Simulation summary

r²SCAN+rVV10 with HSE06 band edges predicts that the hexagonal ZrB2 (10-11)/hexagonal AlN (10-10) contact, coincidence cell 3 (remark: this method failed a lab check: a barrier's change between two metals on one substrate) has an electron barrier of 2.43 eV and a hole barrier of 3.22 eV. r²SCAN+rVV10 with HSE06 band edges gives TiN (001) bonded to fluorite-structured CeO2 (111) an electron barrier of 0.715 eV. r²SCAN with hybrid band edges predicts that amorphous Si0.7Zr0.3O1.45N0.36 on monolayer WSe2 (remark: a learned potential made the glass; this method failed its lab check) has an electron barrier of 1.341 eV and a hole barrier of 3.385 eV. r²SCAN+rVV10 with HSE06 band edges predicts that the hexagonal VP (10-10)/trigonal CaMg2Sb2 (10-11) contact (remark: this method failed a lab check: a barrier's change between two metals on one substrate) has an electron barrier of 0.72 eV and a hole barrier of 0.46 eV. r²SCAN+rVV10 with HSE06 band edges predicts that Au(001) on C(110) (diamond structure) has an electron barrier of 3.82 eV. r²SCAN+rVV10 with HSE06 band edges predicts that Fm-3m NiSi2(111) on I-42d CuPN2(110) (remark: this method failed a lab check: a barrier's change between two metals on one substrate) has an electron barrier of 1.93 eV and a hole barrier of 1.36 eV. r²SCAN+rVV10 with HSE06 band edges predicts that the rhombohedral PtCoO2 (0001)/tetragonal SnO2 (101) contact (remark: this method failed a lab check: a barrier's change between two metals on one substrate) has an electron barrier of 1.25 eV and a hole barrier of 1.60 eV. r²SCAN with HSE06 band edges gives the NiSi2–Si (001) interface (remark: this method failed its lab check) an electron barrier of 0.27 eV and a hole barrier of 0.85 eV. When NiSi2 on Si is measured, the Schottky barrier for electrons is 0.66 eV (single crystal, film, (111) face, n-type, epitaxial mixed A+B orientation, I-V) and the Schottky barrier for holes is 0.45 eV (single crystal, (110) face, p-type, (110) silicide, 7-fold coordinated interface). r²SCAN with HSE06 band edges gives the PdSb2–AlGaAs2 (001) interface (remark: this method failed its lab check) an electron barrier of 1.14 eV. r²SCAN with HSE06 band edges gives the Zr–GaAs (001) interface (remark: this method failed a lab check: a barrier's change between two contacts on one III–V crystal; this method failed a lab check: a barrier's change between two nitrides or other such compounds on Si or Ge) an electron barrier of 0.02 eV and a hole barrier of 1.20 eV. Experiment gives Zr on GaAs a Schottky barrier for electrons of 0.77 eV (film, 1e+16 carriers per cm³, MOCVD-grown GaAs, metal deposited in UHV, I-V). r²SCAN with HSE06 band edges gives Mg3La on α-Ga2O3(11-20) (remark: this method failed its lab check) an electron barrier of 1.08 eV and a hole barrier of 3.54 eV. r²SCAN with HSE06 band edges gives Ru2P on GaN(10-10) (remark: this method failed its lab check) an electron barrier of 1.31 eV and a hole barrier of 1.85 eV. r²SCAN+rVV10 with HSE06 band edges predicts that CoSi2 (110)/single-layer ZrSe2 (remark: this method failed a lab check: a barrier's change between two contacts, against spectra) has an electron barrier of 0.345 eV and a hole barrier of 0.698 eV. r²SCAN with HSE06 band edges gives the MoSi2–3C-SiC (001) interface (remark: this method failed its lab check) an electron barrier of 0.48 eV and a hole barrier of 1.74 eV. Experiment gives MoSi2 on SiC (6H) a Schottky barrier for electrons of 1 eV ((0001) face, n-type, Si-face, as-deposited sputtered contact). r²SCAN+rVV10 with HSE06 band edges gives the tetragonal TaO2 (101)/rhombohedral ZnSnF6 (01-12) contact, coincidence cell 2 (remark: this method failed a lab check: a barrier's change between two metals on one substrate) an electron barrier of 1.15 eV and a hole barrier of 5.18 eV. r²SCAN+rVV10 with HSE06 band edges gives the cubic YAg (111)/hexagonal MoSe2 (0001) contact (remark: this method failed a lab check: a barrier's change between two metals on one substrate) an electron barrier of 0.48 eV and a hole barrier of 0.92 eV. r²SCAN with HSE06 band edges gives the TiPt3–4H-SiC (000-1) interface (remark: this method failed its lab check) an electron barrier of 0.93 eV and a hole barrier of 2.21 eV. r²SCAN+rVV10 with HSE06 band edges gives monolayer SnSe2 on NiSi2(111) (remark: this method failed a lab check: a barrier's change between two contacts, against spectra) an electron barrier of -0.045 eV and a hole barrier of 1.48 eV. r²SCAN+rVV10 with HSE06 band edges predicts that the cubic Fe (110)/tetragonal CuAlTe2 (110) contact, coincidence cell 2 (remark: this method failed a lab check: a barrier's change between two metals on one substrate) has an electron barrier of 1.21 eV and a hole barrier of 0.900 eV. r²SCAN with hybrid band edges predicts that GaN covered by Ca2Y2O5 (remark: a learned potential made the glass; this method failed a lab check: barrier for electrons) has an electron barrier of 1.522 eV. r²SCAN with HSE06 band edges gives the Hf5Si3–Si (111) interface, with B segregation (remark: this method failed its lab check) an electron barrier of 0.44 eV and a hole barrier of 0.68 eV. r²SCAN+rVV10 with HSE06 band edges gives 1T-TaS2/single-layer α-In2Se3 (tetrahedral In down) (remark: this method failed a lab check: a barrier's change between two contacts, against spectra) an electron barrier of 1.16 eV and a hole barrier of 0.380 eV. r²SCAN+rVV10 with HSE06 band edges gives monolayer SnO on NiSi2(111) (remark: this method failed a lab check: a barrier's change between two contacts, against spectra) an electron barrier of 1.643 eV and a hole barrier of 2.346 eV. r²SCAN with HSE06 band edges predicts that the ZrPt3–Ge (110) interface (remark: this method failed its lab check) has an electron barrier of 0.54 eV and a hole barrier of 0.11 eV. r²SCAN with HSE06 band edges gives the Hf5Sn3–SiGe (110) interface (remark: this method failed its lab check) an electron barrier of 0.89 eV and a hole barrier of 0.14 eV. r²SCAN with hybrid band edges predicts that Ga2AsP covered by Sc2O3 (remark: a learned potential made the glass; this method failed its lab check) has an electron barrier of 1.44 eV and a hole barrier of 2.522 eV. r²SCAN with HSE06 band edges gives the ZrSi2–AlSb (110) interface (remark: this method failed a lab check: a barrier's change between two contacts on one III–V crystal; this method failed a lab check: a barrier's change between two nitrides or other such compounds on Si or Ge) an electron barrier of 0.787 eV and a hole barrier of 0.784 eV. r²SCAN+rVV10 with HSE06 band edges gives Fm-3m CoSi2(111) on P31c Si3N4(10-10) (remark: this method failed a lab check: a barrier's change between two metals on one substrate) an electron barrier of 3.68 eV and a hole barrier of 2.46 eV. r²SCAN+rVV10 with HSE06 band edges gives the TaN (11-20) [P-62m]/cubic AlSb (100) contact (remark: this method failed a lab check: a barrier's change between two metals on one substrate) an electron barrier of 0.84 eV and a hole barrier of 0.71 eV. r²SCAN with HSE06 band edges gives the VN–6H-SiC (0001) interface (remark: this method failed its lab check) an electron barrier of 1.54 eV and a hole barrier of 1.37 eV. r²SCAN with HSE06 band edges predicts that the Mo–SiGe (001) interface (remark: this method failed a lab check: a barrier's change between two nitrides or other such compounds on Si or Ge) has an electron barrier of 0.727 eV and a hole barrier of 0.307 eV. r²SCAN with hybrid band edges gives single-layer MoSe2 covered by Si0.7Ba0.3O1.03N0.44 (remark: a learned potential made the glass; this method failed its lab check) an electron barrier of 2.381 eV.